Simulation summary

[MACE-MPA-0 (machine-learned potential)] Co1 Li7 (space group No. 139): volume of the unit cell (Z = 2) = 272.5 Å³
[r²SCAN+D3(BJ)] In4SnO8 (space group C2/m): volume of the unit cell (26 atoms) = 359.2 Å³
[r2SCAN] CuSbF6 (space group R-3): volume of the unit cell (hexagonal axes) = 356.6 Å³, number of formula units Z = 3
[PBE+D3(BJ)] Mo2 S5 Se3 W2 (space group No. 156): volume of the unit cell = 218.9 Å³, number of formula units Z = 1
[r2SCAN] Fe4 Mn1 Pd3 (space group No. 123): volume of the unit cell (8 atoms) = 108.7 Å³
[r2SCAN] P1 Ru1 Ta1 (space group No. 62): volume of the unit cell (Z = 4) = 167.4 Å³
[r²SCAN+rVV10] chalcopyrite copper gallium sulfide: volume of the unit cell (16 atoms) = 294.1 Å³
[r2SCAN] Cu2AlBS4 (space group I-4): volume of the unit cell (Z = 2) = 258.4 Å³, volume per atom = 16.15 Å³
[r2SCAN] Cu3 In1 (space group No. 194): volume of the unit cell (Z = 2) = 110.7 Å³
[r2SCAN] Co3RhP8 (space group P1): volume of the unit cell (12 atoms) = 162.1 Å³
[r2SCAN] Ti2FeSi2 (space group C2/m): volume of the unit cell = 279.2 Å³, number of atoms in the cell = 20
[optB88-vdW] Cl2 Lu2 Sn1 (space group No. 164): volume of the unit cell = 134.4 Å³, number of atoms in the cell = 5, volume per atom = 26.89 Å³
[r2SCAN] CeThPt6 (space group P4/mmm): volume of the unit cell = 146.8 Å³, number of atoms in the cell = 8
[r²SCAN+rVV10] Au2 Cl1 Cs6 I2 (space group No. 12): volume of the unit cell = 1185 Å³, number of atoms in the cell = 22
[r2SCAN] disilicon carbide (space group No. 10): volume of the unit cell = 154.0 Å³, number of formula units Z = 4
[r2SCAN] Mo1 O12 W3 (space group No. 107): volume of the unit cell = 449.2 Å³, number of formula units Z = 2
[PET-OMat-S (machine-learned potential)] indium(I) sulfide (space group No. 194) (remark: doubtful: it relaxed to a cell whose proportions differ from the given one's by over 8%): volume of the unit cell = 170.8 Å³, number of formula units Z = 2
[LDA] C1 Si6 Sn1 (space group No. 111): volume of the unit cell = 145.1 Å³, number of formula units Z = 1
[r²SCAN+rVV10] Ac3 S6 Sb1 (space group No. 36): volume of the unit cell (40 atoms) = 1181 Å³
[optB88-vdW] MgCu2-type cerium dialuminide: volume of the unit cell = 506.6 Å³, number of atoms in the cell = 24, volume per atom = 21.11 Å³
[PBEsol] Au1 I2 Na1 (space group No. 194): volume of the unit cell (Z = 2) = 335.7 Å³
[HSE06+D3] chalcopyrite silver aluminum sulfide: volume of the unit cell = 328.3 Å³, number of formula units Z = 4, volume per atom = 20.52 Å³
[r2SCAN] B4 Mg1 O10 Tl2 (space group No. 14): volume of the unit cell = 309.1 Å³, number of atoms in the cell = 34
[PET-OMat-S (machine-learned potential)] In1 P1 S1 (space group No. 11): volume of the unit cell (Z = 2) = 126.7 Å³
[r2SCAN] Ga1 Gd1 Mo1 O6 (space group No. 4): volume of the unit cell (18 atoms) = 218.5 Å³
[PET-OMat-S (machine-learned potential)] Mn5Al2C3 (space group R-3m): volume of the unit cell (hexagonal axes) = 318.7 Å³, number of atoms in the cell = 30
[r2SCAN] Nb1 Pd3 Zn2 (space group No. 123): volume of the unit cell (6 atoms) = 87.77 Å³
[PBEsol] Br4 Cs1 Cu2 Li1 (space group No. 23): volume of the unit cell = 494.3 Å³, number of formula units Z = 2
[r²SCAN+rVV10] Sr2Sc2Bi2As (space group I4/mmm): volume of the unit cell (Z = 2) = 434.4 Å³, volume per atom = 31.03 Å³
[SevenNet-l3i5 (machine-learned potential)] N2 O1 Zr2 (space group No. 139): volume of the unit cell (Z = 2) = 183.1 Å³
[PBE] sodium tetrasulfide (space group No. 122): volume of the unit cell = 1120 Å³, number of atoms in the cell = 48, volume per atom = 23.34 Å³
[PET-OMat-S (machine-learned potential)] Nb1 Pd2 Ti3 (space group No. 123): volume of the unit cell (6 atoms) = 98.51 Å³